{"formula": "non-crystalline indium silicon tin oxide (In0.88Si0.06Sn0.06O1.56)", "xc": "r2SCAN+rVV10", "remark": "a learned potential made the glass", "harmonic phonon specific heat at 500 K [J g⁻¹ K⁻¹]": 0.428, "harmonic phonon specific heat at 600 K [J g⁻¹ K⁻¹]": 0.441}
{"formula": "a-Fe-B-Cr-Co (14 at.% B, 10 at.% Cr and 5 at.% Co, balance Fe)", "xc": "r²SCAN", "remark": "a learned potential made the glass", "harmonic phonon specific heat at 100 K [J g⁻¹ K⁻¹]": 0.240, "harmonic phonon specific heat at 150 K [J g⁻¹ K⁻¹]": 0.336, "harmonic phonon specific heat at 200 K [J g⁻¹ K⁻¹]": 0.391, "harmonic phonon specific heat at 250 K [J g⁻¹ K⁻¹]": 0.423, "harmonic phonon specific heat at 300 K [J g⁻¹ K⁻¹]": 0.444, "harmonic phonon specific heat at 400 K [J g⁻¹ K⁻¹]": 0.467}
{"formula": "non-crystalline Fe-B-P (22 at.% B and 22 at.% P, balance Fe)", "xc": "r²SCAN", "remark": "a learned potential made the glass", "harmonic phonon specific heat at 500 K [J g⁻¹ K⁻¹]": 0.573, "harmonic phonon specific heat at 600 K [J g⁻¹ K⁻¹]": 0.586}
{"formula": "non-crystalline indium hafnium silicon oxide (Hf/(In+Hf+Si) = 0.19, Si/(In+Hf+Si) = 0.17)", "xc": "r2SCAN+rVV10", "remark": "a learned potential made the glass", "harmonic phonon specific heat at 100 K [J g⁻¹ K⁻¹]": 0.161, "harmonic phonon specific heat at 150 K [J g⁻¹ K⁻¹]": 0.232, "harmonic phonon specific heat at 200 K [J g⁻¹ K⁻¹]": 0.287, "harmonic phonon specific heat at 250 K [J g⁻¹ K⁻¹]": 0.329, "harmonic phonon specific heat at 300 K [J g⁻¹ K⁻¹]": 0.360, "harmonic phonon specific heat at 400 K [J g⁻¹ K⁻¹]": 0.401}
{"formula": "non-crystalline lanthanum hafnium zirconium oxide (Hf/(La+Hf+Zr) = 0.3, Zr/(La+Hf+Zr) = 0.06)", "xc": "r2SCAN+rVV10", "remark": "a learned potential made the glass", "harmonic phonon specific heat at 500 K [J g⁻¹ K⁻¹]": 0.354, "harmonic phonon specific heat at 600 K [J g⁻¹ K⁻¹]": 0.362}
{"formula": "non-crystalline SiN0.515 (3.3 g/cc)", "xc": "r2SCAN+rVV10", "remark": "a learned potential made the glass; the glass is under strong stress", "harmonic phonon specific heat at 100 K [J g⁻¹ K⁻¹]": 0.223, "harmonic phonon specific heat at 150 K [J g⁻¹ K⁻¹]": 0.379, "harmonic phonon specific heat at 200 K [J g⁻¹ K⁻¹]": 0.510, "harmonic phonon specific heat at 250 K [J g⁻¹ K⁻¹]": 0.614, "harmonic phonon specific heat at 300 K [J g⁻¹ K⁻¹]": 0.697, "harmonic phonon specific heat at 400 K [J g⁻¹ K⁻¹]": 0.814}
{"formula": "non-crystalline Se-Te-In (24 at.% Te and 7 at.% In, balance Se)", "xc": "r2SCAN+rVV10", "remark": "a learned potential made the glass", "harmonic phonon specific heat at 100 K [J g⁻¹ K⁻¹]": 0.206, "harmonic phonon specific heat at 150 K [J g⁻¹ K⁻¹]": 0.235, "harmonic phonon specific heat at 200 K [J g⁻¹ K⁻¹]": 0.248, "harmonic phonon specific heat at 250 K [J g⁻¹ K⁻¹]": 0.255, "harmonic phonon specific heat at 300 K [J g⁻¹ K⁻¹]": 0.258, "harmonic phonon specific heat at 400 K [J g⁻¹ K⁻¹]": 0.262}
{"formula": "non-crystalline silicon boron lithium oxide (Si0.79B0.11Li0.1O1.795)", "xc": "r2SCAN+rVV10", "remark": "a learned potential made the glass", "harmonic phonon specific heat at 100 K [J g⁻¹ K⁻¹]": 0.280, "harmonic phonon specific heat at 150 K [J g⁻¹ K⁻¹]": 0.438, "harmonic phonon specific heat at 200 K [J g⁻¹ K⁻¹]": 0.571, "harmonic phonon specific heat at 250 K [J g⁻¹ K⁻¹]": 0.684, "harmonic phonon specific heat at 300 K [J g⁻¹ K⁻¹]": 0.779, "harmonic phonon specific heat at 400 K [J g⁻¹ K⁻¹]": 0.926}
{"formula": "non-crystalline Se-Sb-As (31 at.% Sb and 19 at.% As, balance Se)", "xc": "r2SCAN+rVV10", "remark": "a learned potential made the glass", "harmonic phonon specific heat at 500 K [J g⁻¹ K⁻¹]": 0.269, "harmonic phonon specific heat at 600 K [J g⁻¹ K⁻¹]": 0.270}
{"formula": "amorphous In50Ga23Sn18Zn9 oxide", "xc": "r2SCAN+rVV10", "remark": "a learned potential made the glass", "harmonic phonon specific heat at 100 K [J g⁻¹ K⁻¹]": 0.174, "harmonic phonon specific heat at 150 K [J g⁻¹ K⁻¹]": 0.253, "harmonic phonon specific heat at 200 K [J g⁻¹ K⁻¹]": 0.314, "harmonic phonon specific heat at 250 K [J g⁻¹ K⁻¹]": 0.360, "harmonic phonon specific heat at 300 K [J g⁻¹ K⁻¹]": 0.393, "harmonic phonon specific heat at 400 K [J g⁻¹ K⁻¹]": 0.434}
{"formula": "non-crystalline C-B-N (30 at.% B and 14 at.% N, balance C, 2.801 g/cc)", "xc": "r2SCAN+rVV10", "remark": "a learned potential made the glass", "harmonic phonon specific heat at 100 K [J g⁻¹ K⁻¹]": 0.104, "harmonic phonon specific heat at 150 K [J g⁻¹ K⁻¹]": 0.255, "harmonic phonon specific heat at 200 K [J g⁻¹ K⁻¹]": 0.435, "harmonic phonon specific heat at 250 K [J g⁻¹ K⁻¹]": 0.622, "harmonic phonon specific heat at 300 K [J g⁻¹ K⁻¹]": 0.800, "harmonic phonon specific heat at 400 K [J g⁻¹ K⁻¹]": 1.11}
{"formula": "non-crystalline titanium niobium oxide (Nb/(Ti+Nb) = 0.29)", "xc": "r2SCAN+rVV10", "remark": "a learned potential made the glass", "harmonic phonon specific heat at 500 K [J g⁻¹ K⁻¹]": 0.722, "harmonic phonon specific heat at 600 K [J g⁻¹ K⁻¹]": 0.750}